Simulation summary

When La8Cu7O19 (C2/c) is calculated with r²SCAN, the conduction-band effective mass along a is 2.7 m₀ and the electron effective mass along b is 8.1 m₀.
We ran r²SCAN on HfTi2Ru3Al6 (Imm2) and found that its enthalpy of formation is -0.61 eV atom⁻¹.
When Na₂ScSbS₄ (#10) is calculated with MACE-MPA-0 (machine-learned potential), the V/N is 22.0 Å³/atom.
When BePa<sub>2</sub>B<sub>10</sub> (Pbam) is calculated with r²SCAN, the real part of the dielectric constant at a wavelength of 633 nm is 2.6 and the ε″(633 nm) is 11.